Simulation summary

## In2O5P (P-1)
r2SCAN results
depth of the self-trapped hole's level: 2.04 eV
hole self-trapping energy: 0.92 eV

## layered perovskite Ca3O7Ti2
r2SCAN results
depth of the self-trapped hole's level: 1.81 eV
hole self-trapping energy: 0.65 eV
depth of the level of a hole self-trapped on O: 1.81 eV

## β-GaNaO2
r2SCAN results
depth of the self-trapped hole's level: 1.86 eV
hole self-trapping energy: 0.68 eV